Formula; Symmetry; Theory; Formation enthalpy [eV per atom]
CaSbO2Cl; Cmcm; DFT-r2SCAN; -2.28